formula & space group & system & method & remark & result \\
\hline
sibirskite (CaBO$_{3}$H) & - & - & r2SCAN & - & mean on site force constant (Ca) 139 N/m; mean on site force constant (H) 210 N/m; mean on site force constant (B) 640 N/m; mean on site force constant (O) 365 N/m \\
C$_{2}$H$_{6}$Cd & P2$_{1}$/c & - & HSE06 & - & calculated band gap 4.77 eV \\
ZnAuSc$_{4}$C$_{2}$ & P-6m2 & - & r2SCAN & - & site moments (Au) -0.04 μB; site moments (Zn) 0.17 μB \\
FeCuCl$_{4}$ & P-42c & - & HSE06 & - & calculated least direct gap 1.96 eV \\
Zn$_{2}$Pt & Immm & - & r2SCAN & - & unscreened plasma energy of free electrons 8.00 eV; least unscreened plasma energy over polarisations 6.53 eV; lowest plasmon 15.58 eV; plasmonic quality −ε1/ε2 at 633 nm 0.96; sunlight absorbed by an opaque piece 31 %; daylight through a 10 nm film 40 % \\
K$_{2}$PbSnTe$_{4}$ & I-42m & Mössbauer hyperfine parameters of 119Sn & r2SCAN+rVV10 & - & isomer shift against CaSnO3 or SnO2 (Sn) 1.84 mm/s; quadrupole splitting (Sn) 0.11 mm/s; field gradient Vzz (Sn) -1.38 ×10²¹ V/m²; field gradient's asymmetry (Sn) 0.00 \\
wurtzite gallium nitride & - & defect pair of substitutional Ge on the Ga site and substitutional Fe on the Ga site (Ge$_\text{Ga}$–Fe$_\text{Ga}$) & r2SCAN & - & transition level above valence band (+1/0) 1.98 eV \\
Au$_{3}$NaCs$_{2}$F$_{12}$ & R-3 & - & r2SCAN & - & electrons per atom (filled shells, Cs 5p) 6.0; band centre from the valence band top (filled shells, Cs 5p) -4.89 eV; electrons per atom (filled shells, Au 5d) 8.6; band centre from the valence band top (filled shells, Au 5d) -2.62 eV; electrons per atom (filled shells, F 2p) 5.6; band centre from the valence band top (filled shells, F 2p) -2.61 eV \\
NiTbSi$_{2}$ & Cmcm & - & r2SCAN & - & mean interband ε2 from 800 to 2500 nm 19 \\
CoLaSi$_{2}$ & R-3m & - & r2SCAN & - & shear modulus 63.0 GPa; Young's modulus 161 GPa; Poisson ratio 0.28; density 5.88 g/cm³; hydrostatic bulk modulus 121 GPa; universal anisotropy index 1.5 \\
BePtLaO & P4/nmm & - & PBEsol & - & net magnetic moment 0.00 μB per atom \\
monoclinic zirconia & P2$_{1}$/c & defect pair of substitutional Ge on the Zr site and substitutional Ga on the Zr site (Ge$_\text{Zr}$–Ga$_\text{Zr}$) & PBE0 & a level of Ga_Zr–Ge_Zr may be missing & binding energy (positive if they attract) (Ga_Zr(0) + Ge_Zr(0) → Ga_Zr–Ge_Zr(0)) 0.43 eV; binding energy (positive if they attract) (Ga_Zr(-1) + Ge_Zr(0) → Ga_Zr–Ge_Zr(-1)) 0.34 eV; binding energy (positive if they attract) (Ga_Zr(-1) + Ge_Zr(-2) → Ga_Zr–Ge_Zr(-3)) -0.01 eV \\
BaTiO$_{3}$(100) (P4mm) with a Cu(100) (Fm-3m) overlayer & - & - & r2SCAN+rVV10 & - & shortest distance across 2.03 Å; interface dipole 0.32 eV \\
(101) KCd$_{11}$C$_{12}$N$_{24}$ surface & C2/m & - & r2SCAN & - & work function 5.24 eV \\
Ba3Ho2P4S16 & Pbcn & - & PBE+D3 & 4f levels left out & calculated least direct gap 2.30 eV \\
Al$_{4}$Ag$_{6}$Ca & P-6m2 & - & r2SCAN & - & nearest neighbours (Ag–Al) 2.59 Å; nearest neighbours (Ca–Ag) 3.37 Å \\
Sr4Al5La & P4/mmm & - & MACE-MPA-0 (machine-learned potential) & - & bulk modulus 32 GPa \\
monoclinic YAM & - & Al vacancy defect (Vac$_\text{Al}$), Wyckoff 4e, x = 0.22, y = 0.18, z = 0.63 & r2SCAN with HSE06 band edges & further charges may be stable & transition level above valence band (+3/+2) 1.15 eV; transition level below conduction band (+3/+2) 4.88 eV; transition level above valence band (+2/+1) 1.36 eV; transition level below conduction band (+2/+1) 4.68 eV; transition level above valence band (+1/0) 1.97 eV; transition level below conduction band (+1/0) 4.06 eV \\
C$_{13}$H$_{12}$N$_{2}$O$_{2}$ & Cc & - & r2SCAN+rVV10 & - & mean electron effective mass 18.00 electron masses \\
SrAcInO4 & I4mm & - & PBEsol & - & lowest optical phonon at the zone centre (negative if imaginary) -55.18 cm⁻¹; mean electronic relative permittivity 4.455; long-wavelength refractive index (mean over directions) 2.111; birefringence (extraordinary less ordinary index) 0.039 \\
NiLaN$_{3}$ & C2/m & - & r2SCAN & - & bulk modulus 69 GPa \\
Ti2Pd2GaAl & P-6m2 & - & r2SCAN & - & shear modulus 55.7 GPa; Young's modulus 148 GPa; Poisson ratio 0.33; density 7.34 g/cm³; hydrostatic bulk modulus 143 GPa; universal anisotropy index 0.84 \\
CrB(010) (Cmcm) with a VIr$_{3}$(100) (Pm-3m) overlayer & - & - & r2SCAN+rVV10 & - & work of separation 6.07 J/m²; shortest distance across 1.96 Å; contact potential 0.127 eV \\
MnPd8Te2 & C2/m & - & r2SCAN & - & largest spin moment within a sphere 4.26 μB \\
CuCrSrAs$_{2}$ & I-4m2 & - & r2SCAN & - & permittivity at 633 nm (ε1) 7.7; permittivity at 633 nm (ε2) 7.6 \\
U$_{2}$LaK$_{3}$Se$_{6}$ & C2/m & - & r2SCAN+rVV10 shifted to the HSE06 gap & - & refractive index at long wavelengths 2.52; electronic permittivity 6.33; refractive index at 589 nm 2.06; birefringence at long wavelengths 0.521; birefringence at 589 nm 0.296; onset of direct absorption at 1 per μm 1.26 eV \\
Cs2Rb2KCuP2 & R-3m & - & MACE-MPA-0 (machine-learned potential) & - & elastic constant C44 3.35 GPa; Poisson's ratio (Hill average) 0.355; longitudinal speed of sound in a polycrystal 2.416 km/s; transverse speed of sound in a polycrystal 1.145 km/s; elastic Debye temperature 117.4 K \\
C$_{2}$H$_{8}$AgAsF$_{6}$N$_{2}$ & Pnma & - & r2SCAN+rVV10 & - & formation energy -1.04 eV per atom \\
GaCo$_{3}$Fe$_{2}$ & P-3m1 & under biaxial strain of +2% in the (0001) plane & PBEsol & - & lattice constant a 4.052 Å; lattice constant c 9.656 Å; density 8.663 g/cm³; mean distance to the nearest neighbour 2.395 Å; shortest distance from Co to its first shell of neighbours 2.374 Å; longest distance from Co to its first shell of neighbours 2.840 Å \\
CoSrP$_{2}$O$_{7}$ & P2$_{1}$/c & calculated at 600 K & r2SCAN+U & - & lattice thermal conductivity 1.5 W/(m K); isotopically pure lattice thermal conductivity 1.5 W/(m K); lattice thermal conductivity in 100 nm grains 1.3 W/(m K); lattice thermal diffusivity 0.53 mm²/s; isochoric heat capacity 2.83 MJ/(m³ K); heat capacity weighted anharmonic linewidth percent of frequency 4.4 \\
YLa$_{2}$O$_{2}$ & I4/mmm & uniaxial strain ε = +2.4% along [100] & r2SCAN & - & volume 29.8 Å³ per atom \\
Zn0.4375Mg0.5625S0.5625Te0.4375/InP on InP(110) & - & - & HSE06 + spin-orbit coupling & - & hole barrier from the first layer into the second -0.330 eV; calculated first layer's gap 2.46 eV; calculated second layer's gap 1.38 eV \\